Calculated properties

monoclinic LiVO3 [C2/c] was studied in r²SCAN+U (remark: without LO-TO splitting), where its maximum zone-center phonon frequency (no LO-TO splitting) equals 1007 cm^-1.
Within r²SCAN, Ru4Ir5Zn [#123] is found to have a nearest-neighbour bond length d(Ru–Ir) of 2.63 angstrom and a nearest-neighbour Zn–Zn distance of 2.70 angstrom.